ReO2Cl3 [P-1] / r2SCAN+rVV10 / calculated band-gap energy 2.08 eV
MgSrSbH [P3m1, no. 156], temperature: 600, doping: 20 / scattering in proportion to the density of states in r2SCAN with spin-orbit coupling / Seebeck coefficient at 600 K and an electron concentration of 10²⁰ cm⁻³ with a scattering rate proportional to the density of states -161 μV K⁻¹ / Seebeck coefficient at 600 K and a hole concentration of 10²⁰ cm⁻³ (scattering rate proportional to the DOS) 85 μV K⁻¹
NiPbO3 [Pnma, no. 62] / PBE+U / volumetric mass density 8.66 g/cm³
HgXe3 [P63/mmc, no. 194] / r2SCAN+rVV10 / volume 51.9 Å3/atom
GaO2H [R3m, no. 160] / r2SCAN meta-GGA / volumetric mass density 4.85 g/cm³ / decomposition energy ΔEd (compound minus competing phases) 24 meV per atom / cohesive energy Ec 4.41 eV atom⁻¹; vs experiment: GaO2H (phase not stated): density = 5.23 g/cm³ (orthorhombic)
Al2RuTa [I-4m2, no. 119] / DFT (PBEsol) / calculated band-gap energy 0.00 eV
InNaO2 [R-3m, no. 166], +1% [0001] uniaxial strain / DFT (PBEsol) / volume 12.5 Å3/atom
CeB3C [P4/mbm, no. 127] / DFT (PBE) / formation energy -0.41 eV atom⁻¹